{"formula": "CoAg5", "sg": "P4/mmm", "xc": "r2SCAN+rVV10", "conventional cell volume (Z = 1) [Å³]": 96.14}